Q: What does r²SCAN+rVV10 give for PuCe₂K₃Se₆ [C2/m]?
A: The energy above the ground-state hull is 0.0 meV/atom, the cohesive energy is 4.58 eV per atom, the ρ_calc is 5.02 g/cm^3 and the formation energy with SOC is -1.955 eV per atom.

Task: estimate the r²SCAN+rVV10 result for C₂₀H₂₄F₆N₆O₂Si [P-1].
Answer: energy above the ground-state hull 182 meV/atom, cohesive energy 4.88 eV per atom and ρ_calc 1.69 g/cm^3

Q: What does r²SCAN+U+rVV10 give for MnHgPbCl₆ [P-31c]?
A: The energy above the ground-state hull is 38 meV/atom, the ρ_calc is 4.71 g/cm^3 and the formation energy with SOC is -1.187 eV per atom.

Task: estimate the r²SCAN result for TiAg₂BaF₈ [P2/m].
Answer: energy above the ground-state hull 79 meV/atom, cohesive energy 4.58 eV per atom and ρ_calc 4.87 g/cm^3

Task: estimate the r²SCAN+rVV10 result for InScZnSe₃ [Cmcm].
Answer: energy above the ground-state hull 64 meV/atom, cohesive energy 3.92 eV per atom and ρ_calc 5.31 g/cm^3

Q: What does r²SCAN+rVV10 give for Cs3Cu2Cl7 [Ccce]?
A: The energy above the ground-state hull is 0.0 meV/atom, the cohesive energy is 3.28 eV per atom and the ρ_calc is 3.79 g/cm^3.

Task: estimate the r²SCAN+U result for TlCoGaO4 [Imma].
Answer: energy above the ground-state hull 114 meV/atom, ρ_calc 7.85 g/cm^3 and formation energy with SOC -1.355 eV per atom

Q: What does r²SCAN+rVV10 give for BiN₃O₉ [P2₁/c]?
A: The energy above the ground-state hull is 0.0 meV/atom, the cohesive energy is 3.82 eV per atom, the ρ_calc is 3.93 g/cm^3 and the formation energy with SOC is -0.500 eV per atom.

Task: estimate the r²SCAN+U+rVV10 result for MnSrKI₅ [C2/c].
Answer: energy above the ground-state hull 63 meV/atom, ρ_calc 3.76 g/cm^3 and formation energy with SOC -1.397 eV per atom

Task: estimate the r²SCAN+U+rVV10 result for VMgCsBr₆ [C2].
Answer: energy above the ground-state hull 54 meV/atom and ρ_calc 3.60 g/cm^3

Task: estimate the r²SCAN result for PuCdMg₂O₆ [R3].
Answer: energy above the ground-state hull 50 meV/atom, cohesive energy 4.95 eV per atom, ρ_calc 6.83 g/cm^3 and formation energy with SOC -2.502 eV per atom

Q: What does r²SCAN+rVV10 give for In3GaSb4 [I-42m]?
A: The energy above the ground-state hull is 5 meV/atom, the cohesive energy is 2.97 eV per atom, the ρ_calc is 5.67 g/cm^3 and the formation energy with SOC is -0.199 eV per atom.

Q: What does r²SCAN+rVV10 give for Sn₂In₂Se₅ [C2/m]?
A: The energy above the ground-state hull is 63 meV/atom, the cohesive energy is 3.38 eV per atom, the ρ_calc is 5.52 g/cm^3 and the formation energy with SOC is -0.519 eV per atom.

Q: What does r²SCAN+rVV10 give for Rb3AuClF [P21/m]?
A: The energy above the ground-state hull is 63 meV/atom, the cohesive energy is 3.17 eV per atom, the ρ_calc is 4.36 g/cm^3 and the formation energy with SOC is -1.734 eV per atom.

Q: What does r²SCAN give for Ag₂O₅S [C2/m]?
A: The energy above the ground-state hull is 89 meV/atom, the cohesive energy is 3.64 eV per atom and the ρ_calc is 4.64 g/cm^3.

Q: What does r²SCAN+rVV10 give for NpMg₂Rb₃S₆ [C2/m]?
A: The energy above the ground-state hull is 53 meV/atom, the cohesive energy is 4.03 eV per atom, the ρ_calc is 4.09 g/cm^3 and the formation energy with SOC is -1.576 eV per atom.

Q: What does r²SCAN give for MnGe4Se5 [I4]?
A: The energy above the ground-state hull is 87 meV/atom, the cohesive energy is 3.43 eV per atom and the ρ_calc is 5.45 g/cm^3.

Task: estimate the r²SCAN result for RbK₂CmV₂O₈ [P-3m1].
Answer: energy above the ground-state hull 10 meV/atom, cohesive energy 5.47 eV per atom, ρ_calc 4.41 g/cm^3, total magnetization 0.00 μB per formula unit and formation energy with SOC -2.731 eV per atom

Task: estimate the r²SCAN result for KIO2F2 [Pca21].
Answer: energy above the ground-state hull 0.0 meV/atom, cohesive energy 3.14 eV per atom, ρ_calc 3.74 g/cm^3 and formation energy with SOC -1.539 eV per atom
Experiment gives it a formation enthalpy of -876.6 kJ/mol (single crystal, 298 K).

Q: What does r²SCAN give for Sc₅RbS₈ [C2/m]?
A: The energy above the ground-state hull is 3 meV/atom, the cohesive energy is 5.34 eV per atom and the ρ_calc is 2.95 g/cm^3.

Q: What does r²SCAN give for Cr₄AlCuS₈ [F-43m]?
A: The energy above the ground-state hull is 0.0 meV/atom, the cohesive energy is 4.29 eV per atom and the ρ_calc is 3.76 g/cm^3.

Task: estimate the r²SCAN+U result for VMnMg₁₄O₁₆ [P4/mmm].
Answer: energy above the ground-state hull 20 meV/atom and ρ_calc 3.84 g/cm^3

Task: estimate the r²SCAN+rVV10 result for LuKSe₂ [R-3m].
Answer: energy above the ground-state hull 0.0 meV/atom, cohesive energy 4.72 eV per atom and ρ_calc 5.65 g/cm^3

Task: estimate the r²SCAN result for In₆PtSi₂O₉ [Fm-3m].
Answer: energy above the ground-state hull 0.0 meV/atom, cohesive energy 5.07 eV per atom, ρ_calc 7.29 g/cm^3 and formation energy with SOC -2.013 eV per atom